{"formula": "phenakite-type lithium orthomolybdate", "xc": "HSE06+D3", "unit cell volume (hexagonal axes, Z = 18) [Å³]": 1635}
{"formula": "PNO", "sg": "Cc", "xc": "SCAN+rVV10", "volume of the conventional unit cell [Å³]": 147.3, "number of formula units Z": 4}
{"formula": "La2Pd2O5", "sg": "P4_2/m", "xc": "r2SCAN", "unit cell volume [Å³]": 253.3, "number of formula units Z": 2}
{"formula": "Y2Ni2GeSi", "sg": "P-6m2", "xc": "r2SCAN", "remark": "doubtful: it relaxed to a cell whose proportions differ from the given one's by over 8%", "cell volume V [Å³]": 110.6, "number of formula units Z": 1}
{"formula": "Al3BS6", "sg": "P6_3", "xc": "r2SCAN", "unit cell volume [Å³]": 460.4, "number of atoms in the cell": 20}
{"formula": "Nb5VMo2", "sg": "C2", "xc": "PET-OMAD-S (machine-learned potential)", "volume of the conventional unit cell [Å³]": 262.4, "number of formula units Z": 2, "volume per atom [Å³]": 16.40}
{"formula": "Al3GaS6", "sg": "P1", "xc": "WC", "volume of the conventional unit cell [Å³]": 212.8, "number of formula units Z": 1, "volume per atom [Å³]": 21.28}
{"formula": "K3H2F", "sg": "I4/mmm", "xc": "r2SCAN", "cell volume (Z = 2) [Å³]": 251.2}
{"formula": "AgHg2InSe3S", "sg": "Cm", "xc": "PET-MAD-S 1.6 (machine-learned potential)", "unit cell volume [Å³]": 445.6, "number of atoms in the cell": 16}
{"formula": "Sc2AlAs3", "sg": "Immm", "xc": "PET-OMat-S (machine-learned potential)", "volume of the conventional unit cell (12 atoms) [Å³]": 242.2}
{"formula": "alpha-cristobalite silicon(IV) oxide", "sg": "P4_12_12", "xc": "BKS (force field)", "unit cell volume (Z = 4) [Å³]": 158.1}
{"formula": "NiTi3S6", "sg": "P-31c", "xc": "r2SCAN", "unit cell volume [Å³]": 343.0, "number of formula units Z": 2, "volume per atom [Å³]": 17.15}
{"formula": "RbLaS2", "sg": "R-3m", "xc": "optB88-vdW", "unit cell volume (hexagonal axes) [Å³]": 367.6, "number of formula units Z": 3}
{"formula": "Ti2MoSi", "sg": "Ama2", "xc": "r2SCAN+SOC", "cell volume V [Å³]": 239.6, "number of atoms in the cell": 16}
{"formula": "lutetium hexaboride", "sg": "Pm-3m", "xc": "r2SCAN", "volume of the conventional unit cell [Å³]": 67.33, "number of formula units Z": 1}
{"formula": "TaVN2", "sg": "Pmm2", "xc": "MACE-MPA-0 (machine-learned potential)", "unit-cell volume (Z = 1) [Å³]": 39.63, "volume per atom [Å³]": 9.908}